orthorhombic C5H2N4 (Pca21) was studied in r²SCAN+rVV10, where its electron mass (along b) equals 11 m_e, its electron mass (along c) equals 11 m_e and its electron mass (along a) equals 14 m_e.
Within r²SCAN+U, triclinic MoFeMg2O6 (P1) is found to have an electron mass (at 9° from [110]) of 2.1 m_e, an electron mass (at 11° from [1−10]) of 2.9 m_e and an electron mass (at 6° from the normal to the ab plane) of 15 m_e.
Within DFT (r2SCAN), triclinic Nb2YO5N (P1) is found to have an electron mass (at 12° from the normal to the bc plane) of 6.5 m_e, an electron mass (at 12° from b) of 12 m_e and an electron mass (at 2° from the normal to the ab plane) of 30 m_e.
Within DFT (r2SCAN), monoclinic AgSr2SbO6 (P21/c) is found to have an electron mass (along b) of 1.1 m_e and an electron mass (at 8° from the normal to the bc plane) of 17 m_e.
orthorhombic SnAgYTe3 (Cmcm) was studied in r²SCAN+rVV10, where its electron mass (along b) equals 0.29 m_e, its electron mass (along a) equals 0.35 m_e and its electron mass (along c) equals 0.38 m_e.
tetragonal Ga2Ca3O6 (I4/mmm) was studied in DFT (r2SCAN), where its electron mass (in the ab plane) equals 0.33 m_e and its electron mass (along c) equals 1.1 m_e.
monoclinic ScSr2F7 (P21/c) was studied in DFT (r2SCAN), where its electron mass (along a) equals 32 m_e.
Within r²SCAN+U, CoF3 (C222) is found to have an electron mass (along a) of 38 m_e.
tetragonal PuOCl4 (I4/m) was studied in r²SCAN+rVV10, where its electron mass (in the ab plane) equals 9.7 m_e and its electron mass (along c) equals 5.2 m_e.
tetragonal VHgLiO4 (P-421m) was studied in r²SCAN+rVV10, where its electron mass (in the ab plane) equals 0.72 m_e.
Within DFT (r2SCAN), trigonal Sn2MnLa6S14 (P3) is found to have an electron mass (in the ab plane) of 7.2 m_e and an electron mass (along c) of 1.6 m_e.
Within r²SCAN+rVV10, orthorhombic BaNa2Br4 (Cmcm) is found to have an electron mass (along a) of 0.47 m_e, an electron mass (along b) of 0.77 m_e and an electron mass (along c) of 1.0 m_e.
Na2PuSnCl8 (P2/m) was studied in r²SCAN+rVV10, where its electron mass (along b) equals 2.5 m_e and its electron mass (at 3° from [101]) equals 2.9 m_e.
Within DFT (r2SCAN), orthorhombic UPa3N7 (Cmcm) is found to have an electron mass (along c) of 7.2 m_e, an electron mass (along a) of 19 m_e and an electron mass (along b) of 20 m_e.
Within r²SCAN+U, tetragonal ZrCrCeO6 (P42nm) is found to have an electron mass (in the ab plane) of 5.3 m_e and an electron mass (along c) of 19 m_e.
Within r²SCAN+U, tetragonal FeYO4 (I41/amd) is found to have an electron mass (in the ab plane) of 2.2 m_e and an electron mass (along c) of 1.6 m_e.